Simulation summary

Formula	Symmetry	Case	Theory	Remark	Result
Cl$_{4}$INa$_{5}$	I4/m	-	HSE06	-	theoretical smallest direct gap 5.74 eV; theoretical band-gap energy (incl. SOC) 5.49 eV; theoretical SOC-corrected minimum direct gap 5.49 eV
CSbY$_{2}$	P6$_{3}$/mmc	-	r²SCAN	-	average net Bader charge per Y atom 1.75 e; average net Bader charge per C atom -2.31 e; average net Bader charge per Sb atom -1.19 e
TlCrGe2Cl8	P-3	-	r2SCAN+U+rVV10	-	E$_{form}$ -1.09 eV atom⁻¹
nickel tin antimonide Ni$_{4}$Sn$_{3}$Sb	C2/c	-	optPBE-vdW	-	DOS within ~0.4 eV of E$_{F}$ 0.479 states/eV per atom
Cu2MoS4	P-42m	Cl on S's site	r2SCAN+rVV10 with HSE06 band edges	-	number of unpaired electrons (q = +1) 0.00; number of unpaired electrons (q = 0) 1
C$_{10}$H$_{10}$N$_{5}$O$_{6}$V	P$\bar{1}$	-	r2SCAN+rVV10	-	E$_{hull}$ 200 meV per atom; cohesive energy E$_{c}$ 5.10 eV atom⁻¹; ρ 1.76 g/cm³
GeP$_{4}$Sr$_{4}$	P$\bar{4}$3n	-	r2SCAN and r2SCAN+rVV10	-	frequency of the highest polar LO mode 359 cm^-1
platinum gold phosphide Pt$_{4}$AuP	C2/c	-	r²SCAN	-	average net Bader charge per Pt atom -0.14 e; average net Bader charge per Au atom 0.00 e; average net Bader charge per P atom 0.57 e
AlAs$_{3}$Ga$_{4}$P$_{2}$	Imm2	(010) in-plane biaxial strain of +2.4%	vdW-DF3-opt1	-	theoretical band-gap energy 0.54 eV
intermetallic AlMo$_{4}$	I4/m	-	r²SCAN	-	ρ 8.847 g/cm³; average nearest-neighbor distance 2.663 Å; a 6.981 Å; c lattice constant 3.165 Å; mean Mo-site bond distance (CN = 14) 2.896 Å
intermetallic Fe$_{2}$RhPt$_{6}$	C2/m	-	r²SCAN	-	iron site moment 3.40 Bohr magnetons; rhodium site moment 0.60 Bohr magnetons
intermetallic Ca$_{2}$ScPt$_{4}$Al$_{3}$	P$\bar{4}$m2	-	r²SCAN	-	Fermi-level density of states 0.55 per eV per atom
Ni$_{3}$P(100) [I$\bar{4}$] deposited on Co$_{2}$AlSi$_{2}$(11$\bar{2}$0) [P$\bar{3}$m1]	-	-	r2SCAN+rVV10	-	W$_{sep}$ 3.37 J/m²; minimum distance across the interface d$_{min}$ 2.18 Å; contact potential across the interface -0.208 eV
rubidium lead gallium telluride RbPbGaTe$_{3}$	Cmcm	-	r2SCAN+rVV10	-	V$_{zz}$ at the Ga nucleus -6.63 ×10²¹ V/m²; Ga-site field-gradient asymmetry parameter 0.45; modulus of the gallium nuclear quadrupole coupling e²Qq/h 27.4 MHz; position of the highest-frequency peak in the gallium NQR spectrum 14.2 MHz
Ba$_{6}$Br$_{2}$IN$_{3}$	P$\bar{3}$m1	-	r2SCAN+rVV10	-	V$_{zz}$ at the I nucleus 14.5 ×10²¹ V/m²; I-site field-gradient asymmetry parameter 0.00; modulus of the iodine nuclear quadrupole coupling e²Qq/h 242 MHz; position of the highest-frequency peak in the iodine NQR spectrum 72.5 MHz; V$_{zz}$ at the Br nucleus 4.54 ×10²¹ V/m²; Br-site field-gradient asymmetry parameter 0.00
calcium indium germanide Ca$_{3}$In$_{2}$Ge$_{3}$	Cmcm	-	HSE06	-	theoretical band-gap energy 0.00 eV
Cu$_{2}$HgSe$_{2}$SnTe$_{2}$	Fmm2	-	r2SCAN+rVV10	-	C11 91.5 GPa; C12 31.2 GPa; C13 47.7 GPa; C22 87.2 GPa; C23 49.2 GPa; C33 72.8 GPa
orthorhombic BaO$_{3}$Pb	-	gap: own, wavelength: 589, thickness: 500	r2SCAN with independent particles and r2SCAN0's gap, where absorption reaches 1 per μm	0.68 eV above the gap	photon energy at which the absorption coefficient reaches 1 μm⁻¹ 1.91 eV
intermetallic Ba$_{2}$Au$_{3}$InGa$_{4}$	P$\bar{4}$m2	neutral vacant gold site ($\mathrm{Va_{Au}}$) (5-fold site), 30-atom simulation cell, with respect to the elemental phases	rev-vdW-DF2	doubtful: it includes the strain energy of another functional's geometry	E$_{f}$ 1.75 eV
yttrium scandium telluride YScTe$_{2}$	Pmma	-	r²SCAN	-	shear modulus G 34 GPa; elastic modulus 87 GPa
FeAl2	Fddd	at 600 K	r²SCAN	-	50% quantile of the κ$_{L}$-weighted phonon frequency distribution for a 100 nm grain size 146 cm^-1; 90% quantile of the κ$_{L}$-weighted phonon frequency distribution for a 100 nm grain size 320 cm^-1
GdCu	Pm-3m	-	r²SCAN	-	Re(ε) at 633 nm -4.0; dielectric loss factor ε″ at 633 nm wavelength 8.4
calcium lanthanum germanide CaLaGe$_{2}$	Amm2	(001) surface	r²SCAN	on the La side of (001), next to Ge and La	dissociative adsorption barrier of gas-phase N$_{2}$ (r2SCAN) 0.65 eV; N$_{2}$ dissociation barrier relative to the adsorbed molecule at the r2SCAN level 1.55 eV; r2SCAN transition-state energy for N$_{2}$ dissociation 0.649 eV
BiI$_{3}$Sb$_{2}$Sr$_{6}$	C2/m	-	r2SCAN+rVV10	-	V$_{zz}$ at the Bi nucleus 13.7 ×10²¹ V/m²; Bi-site field-gradient asymmetry parameter 0.00; modulus of the bismuth nuclear quadrupole coupling e²Qq/h 140 MHz; position of the highest-frequency peak in the bismuth NQR spectrum 23.3 MHz; V$_{zz}$ at the Sb nucleus 6.04 ×10²¹ V/m²; Sb-site field-gradient asymmetry parameter 0.00